Ca3V2Si3O12 (space group P-1); r2SCAN+U; magnetisation μ_0M 0.21 T
Y6TiBi2 (space group P-62m); r2SCAN+rVV10; magnetisation μ_0M 0.022 T; Fermi-level spin polarization -19 %
TiCo6P4 (space group P-6m2); DFT (r2SCAN); magnetisation μ_0M 0.38 T; Fermi-level spin polarization 62 %
Ra2CuCl6 (space group P21/c); r2SCAN+rVV10; magnetisation μ_0M 0.045 T
Fr2CeAgCl6 (space group Fm-3m); r2SCAN+U; magnetisation μ_0M 0.035 T
Ni2RhPt9 (space group P4/mmm); DFT (r2SCAN); magnetisation μ_0M 0.39 T; Fermi-level spin polarization -38 %
Ba4InPu3O12 (space group Im-3m); DFT (r2SCAN); magnetisation μ_0M 0.39 T; Fermi-level spin polarization 100 %
Na3Ca2EuBiSb2 (space group Amm2); r2SCAN+rVV10; magnetisation μ_0M 0.31 T
pyrite-type NiSe2; DFT (r2SCAN); magnetisation μ_0M 0.00 T
Zr9VO20 (space group P1); r2SCAN+U; magnetisation μ_0M 0.033 T
La2ZnGa3 (space group Fmmm); DFT (r2SCAN); magnetisation μ_0M 0.028 T; Fermi-level spin polarization 3 %
Co5Al (space group Cmmm); DFT (r2SCAN); magnetisation μ_0M 1.42 T; Fermi-level spin polarization -50 %
Cs4FeSe4 (space group P42/nmc); r2SCAN+rVV10; magnetisation μ_0M 0.13 T
Pu5Ru3 (space group I4/mcm); DFT (r2SCAN); magnetisation μ_0M 1.72 T; Fermi-level spin polarization 69 %
TlSn2VCl8 (space group P-1); r2SCAN+U+rVV10; magnetisation μ_0M 0.073 T
Rb2KGdI6 (space group C2); r2SCAN+rVV10; magnetisation μ_0M 0.17 T
TlVPS5 (space group C2/m); DFT (r2SCAN); magnetisation μ_0M 0.059 T
brownmillerite Ca2MnGaO5 (space group Pnma); r2SCAN+U; magnetisation μ_0M 0.42 T; Fermi-level spin polarization 100 %
MnCl4 (space group P2/c); r2SCAN+U+rVV10; magnetisation μ_0M 0.31 T
Nb18P3O50 (space group P1); DFT (r2SCAN); magnetisation μ_0M 0.012 T; Fermi-level spin polarization 59 %
CrTeSe4 (space group P2/m); r2SCAN+rVV10; magnetisation μ_0M 0.18 T; Fermi-level spin polarization 24 %
Ca5Ir3O12 (space group P-62m); DFT (r2SCAN); magnetisation μ_0M 0.079 T; Fermi-level spin polarization -35 %
CeAm3As4 (space group Cmmm); r2SCAN+rVV10; magnetisation μ_0M 1.06 T; Fermi-level spin polarization 100 %
AgCrOF4 (space group P-1); r2SCAN+U; magnetisation μ_0M 0.13 T; Fermi-level spin polarization 100 %